Simulation summary

Compound; Symmetry; Method; Result
KCdGeF7; C2; r2SCAN; magnetization M 0.00 Bohr magnetons per atom
NaCuZrSe3; Pnma; an independent-particle absorption spectrum (r²SCAN, shifted to HSE06's gap); "E(α = 1 μm⁻¹) 1.18 eV; ε∞ (IPA) 8.01; long-wavelength birefringence in the independent-particle approximation 0.369; n(0) (IPA) 2.83; polarization anisotropy of the absorption onset 0.61 eV; calculated absorption onset relative to the band gap 0.15 eV"